First-principles data

Na9GdSi4S12 in C2 by DFT (r2SCAN) -> calculated energy band gap 2.34 eV
Au₄InSi in #2 by DFT (PBEsol) -> heat of formation -0.06 eV atom⁻¹
Na₄Y₃UTe₈ in #166 by r2SCAN+rVV10 -> E_above_hull 3 meV atom⁻¹, E_coh 4.19 eV atom⁻¹, volumetric mass density 5.32 g cm⁻³, formation energy with SOC -1.454 eV atom⁻¹
LaHf4Se8 in R-3m by r2SCAN+rVV10 -> Re(ε) at 633 nm 9.1, imaginary part of the dielectric constant at a wavelength of 633 nm 1.5
Lu₆PtIn₂ in #189 by PET-OMat-S (machine-learned potential) -> Hill-averaged shear modulus GH 23.30 GPa, Hill-averaged Young's modulus 61.53 GPa, C11 84.35 GPa, C12 47.13 GPa, C13 45.44 GPa, C33 71.87 GPa
NH₄V₃O₇ in #2 by r2SCAN+U+rVV10 -> E_above_hull 40 meV atom⁻¹, volumetric mass density 3.24 g cm⁻³
Ba4CoTi2O10 in Cmce by r2SCAN+U -> barium 5p occupation number per atom 5.9, band center ε_5p − E_VBM of occupied Ba states -10.61 eV, cobalt 3d occupation number per atom 6.9, band center ε_3d − E_VBM of occupied Co states -3.27 eV, titanium 3d occupation number per atom 2.0, band center ε_3d − E_VBM of occupied Ti states -2.81 eV
Li₄PtGaO₆ in #5 by DFT (r2SCAN) -> electronic density of states N(EF) with SO coupling 0.44 per eV per atom
Na2NiSnF8 in Cmmm by r2SCAN+U shifted to the HSE06 gap -> refractive index along the a axis at 589 nm 1.44, nb(589 nm) 1.41, refractive index along the c axis at 589 nm 1.45
orthorhombic Rb₂ZnCl₄(001) with a tetragonal Na₂HgO₂(110) overlayer by r2SCAN+rVV10 with HSE06 band edges -> Ev(film) - Ev(substrate) 2.02 eV, Ec(film) - Ec(substrate) -1.15 eV
Eu5Cd2Sb5F in Cmcm by r2SCAN+rVV10 -> average interband ε₂ between 800 and 2500 nm 7.0
Mg₆AlSn in #123 by DFT (r2SCAN) -> DOS at the Fermi level 0.37 per eV per atom
GdPoI in #59 by r2SCAN+rVV10 -> electron effective mass along the b axis 0.96 m₀, electron effective mass along the a axis 1.4 m₀, electron effective mass along c 2.1 m₀
ZnSnBi₂(110) slab in #122 by DFT (r2SCAN) -> work function 4.33 eV
magnesium dichloride, 2D sheet, +1% biaxial strain in its plane by evGW0@r2SCAN (remark: doubtful) -> calculated minimum direct band gap 10.28 eV
CoSi on Ga2AsSb(001) by DFT (r2SCAN) -> interfacial energy σ 1.50 J/m2